Compound; Symmetry; Functional; Remark; Unit cell volume [Å³]; Number of formula units Z; Volume per atom [Å³]
BaMg2Sb2; P-3m1; DFT-r2SCAN; -; 162.8; 1; 32.57
TiSn4S5Se5; Cm; PET-OMAD-S+D3(BJ) (machine-learned potential); doubtful: it relaxed to a cell whose proportions differ from the given one's by over 8%; 648.0; 2; 21.60